Compound, Symmetry, Method, Result
Mg2SnGeP4, I-4, r²SCAN+rVV10, unit cell volume (16 atoms) 373.3 Å³
Pr2Rh3Ge, R-3m, DFT (r2SCAN), "conventional cell volume (hexagonal axes, Z = 3) 337.9 Å³"
K2CdPbO4, P2/m, mBEEF, unit cell volume (8 atoms) 126.7 Å³
Al2Si2S5O, Cm, HISS, volume of the conventional unit cell (Z = 2) 345.7 Å³; volume per atom 17.28 Å³
rock-salt CaSe, -, DFT (PBE), unit cell volume 212.0 Å³; number of formula units Z 4
PbZnSSe, P3m1, rev-vdW-DF2, cell volume 97.86 Å³; number of atoms in the cell 4
SrB2S4, I4/m, DFT (PBEsol), volume of the conventional unit cell (Z = 2) 262.7 Å³
Sr2HfTiO6, P4/mmm, DFT (PBE), unit cell volume (10 atoms) 132.1 Å³